Calculated properties

Within DFT-r2SCAN, orthorhombic AlGa₂N₃ [Imm2, No. 44] is found to have a rms displacement at 298 K (Ga, a) of 0.057 Å, a rms displacement at 298 K (Ga, b) of 0.057 Å, a rms displacement at 298 K (Ga, c) of 0.057 Å, a rms displacement at 298 K (Al, a) of 0.057 Å, a rms displacement at 298 K (Al, b) of 0.056 Å and a rms displacement at 298 K (Al, c) of 0.057 Å. CNb₂S MAX phase was studied in DFT-r2SCAN, where its rms displacement at 298 K (Nb, c) equals 0.059 Å, its rms displacement at 298 K (Nb, perpendicular to c) equals 0.069 Å, its rms displacement at 298 K (C, c) equals 0.082 Å, its rms displacement at 298 K (C, perpendicular to c) equals 0.074 Å, its rms displacement at 298 K (S, c) equals 0.064 Å and its rms displacement at 298 K (S, perpendicular to c) equals 0.064 Å. Within DFT-r2SCAN, double perovskite CaIrO₆Sr₂ is found to have a rms displacement at 298 K (Sr, a) of 0.090 Å, a rms displacement at 298 K (Sr, b) of 0.090 Å, a rms displacement at 298 K (Sr, c) of 0.090 Å, a rms displacement at 298 K (Ca, a) of 0.072 Å, a rms displacement at 298 K (Ca, b) of 0.071 Å and a rms displacement at 298 K (Ca, c) of 0.073 Å. Within r²SCAN+rVV10, rhombohedral ordered Ba₀.₈Ca₀.₂Te [R-3m, No. 166] is found to have a rms displacement at 298 K (Ba, c) of 0.111 Å, a rms displacement at 298 K (Ba, perpendicular to c) of 0.108 Å, a rms displacement at 298 K (Ca, c) of 0.115 Å, a rms displacement at 298 K (Ca, perpendicular to c) of 0.120 Å, a rms displacement at 298 K (Te, c) of 0.110 Å and a rms displacement at 298 K (Te, perpendicular to c) of 0.110 Å. hexagonal Al₉BaFe₂ [P6/mmm, No. 191] was studied in DFT-r2SCAN, where its rms displacement at 298 K (Ba, c) equals 0.082 Å, its rms displacement at 298 K (Ba, perpendicular to c) equals 0.123 Å, its rms displacement at 298 K (Fe, c) equals 0.070 Å, its rms displacement at 298 K (Fe, perpendicular to c) equals 0.065 Å, its rms displacement at 298 K (Al, c) equals 0.083 Å and its rms displacement at 298 K (Al, perpendicular to c) equals 0.089 Å. orthorhombic AuS₃ScSn [Cmcm, No. 63] was studied in DFT-r2SCAN, where its rms displacement at 298 K (Sn, a) equals 0.103 Å, its rms displacement at 298 K (Sn, b) equals 0.112 Å, its rms displacement at 298 K (Sn, c) equals 0.191 Å, its rms displacement at 298 K (S, a) equals 0.103 Å, its rms displacement at 298 K (S, b) equals 0.116 Å and its rms displacement at 298 K (S, c) equals 0.087 Å. Within r²SCAN+U, trigonal NiO₆TeTi [P-31c, No. 163] is found to have a rms displacement at 298 K (Ni, c) of 0.074 Å, a rms displacement at 298 K (Ni, perpendicular to c) of 0.074 Å, a rms displacement at 298 K (Ti, c) of 0.088 Å, a rms displacement at 298 K (Ti, perpendicular to c) of 0.062 Å, a rms displacement at 298 K (Te, c) of 0.064 Å and a rms displacement at 298 K (Te, perpendicular to c) of 0.055 Å. Föppl-structure Li₂O₂ was studied in DFT-r2SCAN, where its rms displacement at 298 K (Li, c) equals 0.109 Å, its rms displacement at 298 K (Li, perpendicular to c) equals 0.105 Å, its rms displacement at 298 K (O, c) equals 0.084 Å and its rms displacement at 298 K (O, perpendicular to c) equals 0.086 Å. orthorhombic Ba₂F₆La [Immm, No. 71] was studied in DFT-r2SCAN, where its rms displacement at 298 K (Ba, a) equals 0.098 Å, its rms displacement at 298 K (Ba, b) equals 0.086 Å, its rms displacement at 298 K (Ba, c) equals 0.090 Å, its rms displacement at 298 K (La, a) equals 0.071 Å, its rms displacement at 298 K (La, b) equals 0.110 Å and its rms displacement at 298 K (La, c) equals 0.082 Å. monoclinic CoLa₂MnO₆ [P2₁/c, No. 14] was studied in r²SCAN+U, where its rms displacement at 298 K (La, a) equals 0.071 Å, its rms displacement at 298 K (La, b) equals 0.074 Å, its rms displacement at 298 K (La, c) equals 0.070 Å, its rms displacement at 298 K (Co, a) equals 0.062 Å, its rms displacement at 298 K (Co, b) equals 0.063 Å and its rms displacement at 298 K (Co, c) equals 0.061 Å. CaBi2 [Cmcm] was studied in r²SCAN+rVV10, where its rms displacement at 298 K (Ca, a) equals 0.119 Å, its rms displacement at 298 K (Ca, b) equals 0.127 Å, its rms displacement at 298 K (Ca, c) equals 0.127 Å, its rms displacement at 298 K (Bi, a) equals 0.113 Å, its rms displacement at 298 K (Bi, b) equals 0.129 Å and its rms displacement at 298 K (Bi, c) equals 0.111 Å. Within DFT-r2SCAN, CaHf(SO4)3 [R3c] is found to have a rms displacement at 298 K (O, c) of 0.160 Å and a rms displacement at 298 K (O, perpendicular to c) of 0.162 Å. Within DFT-r2SCAN, rhombohedral Mn₃RhS₆ [R-3, No. 148] is found to have a rms displacement at 298 K (Mn, c) of 0.096 Å, a rms displacement at 298 K (Mn, perpendicular to c) of 0.093 Å, a rms displacement at 298 K (Rh, c) of 0.079 Å, a rms displacement at 298 K (Rh, perpendicular to c) of 0.087 Å, a rms displacement at 298 K (S, c) of 0.101 Å and a rms displacement at 298 K (S, perpendicular to c) of 0.095 Å. Within r²SCAN+U, monoclinic MgMnO₁₂P₄ [C2/c, No. 15] is found to have a rms displacement at 298 K (P, a) of 0.078 Å, a rms displacement at 298 K (P, b) of 0.074 Å, a rms displacement at 298 K (P, c) of 0.082 Å, a rms displacement at 298 K (O, a) of 0.102 Å, a rms displacement at 298 K (O, b) of 0.107 Å and a rms displacement at 298 K (O, c) of 0.105 Å. Within r²SCAN+rVV10, monoclinic Ba₂GeS₂Te₂ [P2₁/m, No. 11] is found to have a rms displacement at 298 K (Te, a) of 0.129 Å, a rms displacement at 298 K (Te, b) of 0.145 Å, a rms displacement at 298 K (Te, c) of 0.112 Å, a rms displacement at 298 K (S, a) of 0.121 Å, a rms displacement at 298 K (S, b) of 0.104 Å and a rms displacement at 298 K (S, c) of 0.121 Å. Within r²SCAN+rVV10, SrCaZnAs2 [Cmc21] is found to have a rms displacement at 298 K (Zn, a) of 0.091 Å, a rms displacement at 298 K (Zn, b) of 0.105 Å, a rms displacement at 298 K (Zn, c) of 0.117 Å, a rms displacement at 298 K (As, a) of 0.081 Å, a rms displacement at 298 K (As, b) of 0.089 Å and a rms displacement at 298 K (As, c) of 0.105 Å.